First-principles data

Calculations on CuRhZr4 (space group Cmmm, #65) with r²SCAN yield a cell volume of 231.5 Å³ and a number of atoms in the cell of 12. Calculations on Bi2Ga2Te3 (space group R-3m, #166) with PBE+D3(BJ) yield a unit cell volume (hexagonal axes, Z = 3) of 588.5 Å³. With r2SCAN+rVV10, we obtain for C20H20N4O6S2 (space group P-1, #2) a unit cell volume (Z = 1) of 477.4 Å³ and a volume per atom of 9.180 Å³. Calculations on Re3VZrHf (space group P63mc, #186) with PET-OMat-S (machine-learned potential) yield a conventional cell volume of 206.6 Å³ and a number of atoms in the cell of 12. Calculations on In3Al2N3As2 (space group Cm) with AM05 yield a volume of the conventional unit cell of 354.8 Å³, a number of formula units Z of 2 and a volume per atom of 17.74 Å³. With PET-OMat-S (machine-learned potential), we obtain for Hg2MgHfSe4 (space group P-3m1) a unit-cell volume of 222.0 Å³ and a number of formula units Z of 1. With PBEsol, we obtain for Pb2OSe (space group I-42d) a volume of the conventional unit cell (16 atoms) of 457.8 Å³. Calculations on Rh2CuNiAl2 (space group Cmmm) with PBEsol yield a cell volume V (Z = 4) of 363.5 Å³ and a volume per atom of 15.15 Å³. Calculations on PbNiZr2 (space group P21/m, #11) with r²SCAN yield a conventional cell volume (8 atoms) of 165.5 Å³. Calculations on Al3B5Sb8 (space group Pm) with LDA yield a unit-cell volume of 330.8 Å³ and a number of formula units Z of 1. Calculations on CdAu2I4 (space group P-42m, #111) with PET-OMat-S (machine-learned potential) yield a conventional cell volume (7 atoms) of 272.2 Å³. With r2SCAN+U, we obtain for CrZnO3 (space group C2/c, #15) a unit cell volume (40 atoms) of 421.6 Å³.